DFT results

[r2SCAN] rhombohedral Au2AgPtCa4 in R-3m: E_f = -0.72 eV/atom
[r2SCAN] Pa2AmO6 in P-3m1: E_f = -3.81 eV/atom
[r2SCAN+U] FrCo2F6 in Imma: E_f = -2.48 eV/atom
[SG4] BaSrCd2Sb4 in P4mm, 3 + 3 superlattice: E_f = -0.58 eV/atom